Calculated properties

B2 ruthenium aluminide (Pm3̄m), at a temperature of 300 K by DFT-r2SCAN -> frequency below which heat is carried (50%) 91 cm-1, frequency below which heat is carried (90%) 139 cm-1
BaHgNpBr₆ (P312) by r2SCAN+rVV10 -> quadrupole coupling size (Br) 73.8 MHz, highest NQR line (Br) 39.1 MHz
Co₅Ni(101̄1) surface (P6̄2m), terminated by half a layer of Co over Co, Co and Ni by DFT-r2SCAN -> moment within spheres of topmost atoms (Co) 2.10 μB, moment within spheres of topmost atoms (Ni) 0.81 μB
Zr2Si (I4/mcm), +2.4% uniaxial strain along [110] by rVV10 -> density of states within about 0.2 eV of the Fermi level 0.510 states/eV per atom
Na4ZnP6O18·6H2O (P-1) by r2SCAN + SOC -> valence spin splitting 0.00 meV, valence spin splitting coefficient α 0.00 eV Å, conduction spin splitting 0.00 meV, conduction spin splitting coefficient α 0.00 eV Å
Li₅BS₄ (Pmmn) by DFT-r2SCAN -> electron density of states mass 0.99 m_e, effective density of conduction states at 300 K 2.5e+19 per cm³, distance to the next conduction band 0.33 eV, hole mass 1.5 m_e, hole density of states mass 2.7 m_e, effective density of valence states at 300 K 1.1e+20 per cm³
davidlloydite (Zn₃(AsO₄)₂·4H₂O), at a temperature of 300 K by DFT-r2SCAN -> frequency below which heat is carried (50%) 49 cm-1, frequency below which heat is carried (90%) 113 cm-1
MgBe2Se3 (Cc) by DFT-r2SCAN -> band gap's slope at 300 K (by thermal expansion) 0.05 meV/K, band gap's zero point shift (by thermal expansion) 16 meV, band gap's shift at 300 K (by thermal expansion) 25 meV
SrZnPF (P4/nmm), La on Sr's site, in the growth that favours it most by r2SCAN with HSE06 band edges (remark: further charges may be stable) -> formation energy with Fermi level in mid gap -0.14 eV
BaScTe₂ (R3̄m) by r2SCAN+rVV10 (remark: metallic, and in good metals electrons carry most of the heat) -> bulk over shear modulus 1.77, longitudinal sound speed 3.90 km/s, transverse sound speed 2.21 km/s, mean sound speed 2.46 km/s, Debye temperature 230 K, minimum lattice thermal conductivity 0.46 W/(m K)
NaTl2AlF6 (Fm-3m), Zn substituting for Tl, 1 in 8 by DFT-r2SCAN -> substitution energy 2.29 eV
Fe₂VSn (Fm3̄m) by DFT-r2SCAN -> mean on site force constant (Fe) 145 N/m, mean on site force constant (V) 125 N/m, mean on site force constant (Sn) 213 N/m
Y₂Ni₃Zn (P6₃/mmc) by DFT-r2SCAN -> unscreened plasma energy of free electrons 3.57 eV, least unscreened plasma energy over polarisations 2.96 eV, lowest plasmon 13.86 eV, plasmonic quality −ε1/ε2 at 633 nm 0.25, sunlight absorbed by an opaque piece 37 %, daylight through a 10 nm film 20 %
K₃Sc₂AlSe₆ (C2/m) by r2SCAN+rVV10 -> formation energy -1.64 eV/atom
Sr₃ScAs₃ (Pnma) by r2SCAN + SOC -> r2SCAN gap with the coupling 1.50 eV
CaHf₄Ir₅ (P4/mmm) by DFT-r2SCAN -> interband ε2 (0.5 eV) 78, interband ε2 (0.75 eV) 65, interband ε2 (1 eV) 36, interband ε2 (1.25 eV) 21, interband ε2 (1.5 eV) 14, interband ε2 (2 eV) 10
Al(OH)₂I·2H₂O (C2/c) by r2SCAN+rVV10 -> calculated band gap 4.86 eV
tantalum dioxychloride (TaO₂Cl) (Cmcm) by DFT-HSE06 -> calculated band gap 3.60 eV
orthorhombic CaBr₂ (110) covered by hexagonal Pm (0001) by r2SCAN+rVV10 -> shortest distance across 2.94 Å, interface dipole -0.437 eV
Sr2Cu2Sn3 (Cmcm) by DFT-r2SCAN -> resistivity times mean free path along worst axis 50.1 ×10⁻¹⁶ Ω m²
MgNi₃B₂ (P6₄22) by DFT-r2SCAN -> reflectance (450 nm) 43 %, reflectance (550 nm) 51 %, reflectance (633 nm) 58 %, reflectance (650 nm) 58 %
Hg2Mg2S3Te (Cm) by DFT-PBEsol -> median energy of the optical transitions 3.685 eV
Tl2SrF8 (C2/m) by DFT-r2SCAN -> volume 13.0 Å³/atom
ZrTa₈Nb₂(001) surface (C2/m), 14.3 Å thin film by DFT-r2SCAN -> work function 3.78 eV